According to PBEsol, InGa₂PAs₂ (I4̄m2) has an elastic stiffness c33 of 105.4 GPa, an elastic stiffness c44 of 47.51 GPa, a Poisson's ratio (Hill) of 0.267, a Vickers hardness (empirical model) of 5.710 GPa, a longitudinal wave speed cL in a polycrystal of 4.815 km/s and a vt (polycrystal) of 2.716 km/s.
According to r2SCAN+rVV10, In₃IBr₂ (Cmcm) has a density of 5.33 g/cm³, an energy above the convex hull of competing phases of 5 meV/atom and a cohesive energy (E_coh) of 2.72 eV/atom.